Calculated properties

* Rb3Mg2PuCl9 (P-3m1): r2SCAN+U conventional cell volume (15 atoms) 424.3 Å³, volume per atom 28.29 Å³
* Bi1 N1 Ni1 O1 (P4/nmm, tetragonal): r²SCAN unit cell volume 107.7 Å³, number of atoms in the cell 8
* lanthanum scandate (LaScO$_3$) (P3m1, trigonal): GGA-PBE unit-cell volume (5 atoms) 70.71 Å³, volume per atom 14.14 Å³
* Cr1 Mo1 V2 (Fm-3m, cubic): r²SCAN cell volume V (Z = 4) 212.0 Å³, volume per atom 13.25 Å³
* Br1 N1 Nd2 O1 (P3m1, trigonal): r²SCAN conventional cell volume 104.8 Å³, number of formula units Z 1, volume per atom 20.96 Å³
* Ga2 S1 Te3 Zn1 (P1, triclinic): MS-B86bl unit cell volume (7 atoms) 202.4 Å³, volume per atom 28.91 Å³
* Cs2 Mg1 Si4 (F-43m, cubic): r²SCAN unit cell volume 858.5 Å³, number of atoms in the cell 28
* La1 Si1 Tc1 (P4/nmm, tetragonal): r²SCAN volume of the unit cell (Z = 2) 131.8 Å³
* Al2 La3 (P-3m1, trigonal): r²SCAN unit cell volume 155.7 Å³, number of formula units Z 1
* Ga2 In1 N3 Zr6 (C2/m, monoclinic): GGA-PBEsol volume of the unit cell 388.7 Å³, number of atoms in the cell 24
* Cd1 In1 Sb1 Te1 (R3m, rhombohedral): LDA unit cell volume (hexagonal axes) 404.4 Å³, number of formula units Z 3
* Au3 Hf2 Rh1 (P4mm, tetragonal): r²SCAN cell volume V (Z = 1) 106.6 Å³, volume per atom 17.77 Å³
* As23 Ba1 La24 (I4/mmm, tetragonal): r2SCAN+rVV10 volume of the unit cell 2522 Å³, number of formula units Z 2
* Sn5 Sr3 (Cmcm, orthorhombic): GGA-PBEsol cell volume (Z = 4) 969.4 Å³, volume per atom 30.29 Å³
* Ag1 Al1 Co1 (I4mm, tetragonal): PET-OMat-S (machine-learned potential) volume of the unit cell 83.89 Å³, number of formula units Z 2, volume per atom 13.98 Å³
* Mo1 Nb2 O7 (P2$_1$/c, monoclinic): r2SCAN+rVV10 unit cell volume (Z = 4) 469.6 Å³